Simulation summary

β-Al₁.₂₅In₀.₅Ga₀.₂₅O₃/β-Ga₁.₅Al₀.₅O₃ grown on β-Ga₂O₃(010) | a dielectric-dependent hybrid+SOC (remark: this method failed a lab check: barrier for holes) | hole barrier from β-Al1.25In0.5Ga0.25O3 into β-Ga1.5Al0.5O3: -0.213 eV
Ga0.3125Al0.6875Sb/MgTe0.4375S0.5625 grown on Ga0.3125Al0.6875Sb(110) | HSE06+SOC | hole barrier from Ga0.3125Al0.6875Sb into MgTe0.4375S0.5625: 1.535 eV | computed energy gap of Ga0.3125Al0.6875Sb: 1.365 eV | computed energy gap of MgTe0.4375S0.5625: 2.617 eV